Simulation summary

We ran PW91 on Fe2SeTe (space group P3m1, no. 156) and found that its magnetic moment is 0.00 μB/formula unit.
When Cd3Sr5 (space group I4/mcm, no. 140) is calculated with r2SCAN, the net moment per formula unit is 0.00 μB.
We ran r2SCAN on Mg3Y4Zn (space group P4/mmm, no. 123) (remark: the magnetic order is undecided) and found that its magnetic moment is 0.45 μB/formula unit.
We ran r2SCAN on Bi4Pd15Zn (space group P4/mmm, no. 123) and found that its magnetic moment is 0.00 μB per formula unit.
When Cd2EuP2 (space group P-3m1, no. 164) is calculated with optB88-vdW, the magnetic moment is 6.99 μB per formula unit.
When BFe3Pt (space group Pm-3m, no. 221) is calculated with r2SCAN, the total spin moment per formula unit is 8.53 μB.
We ran r2SCAN+U on O9V4W (space group P-1, no. 2) and found that its total spin moment is 2.00 μB/formula unit.
When B3CrO6 (space group P6_3/m, no. 176) is calculated with r2SCAN+U, the net moment is 0.00 μB per formula unit.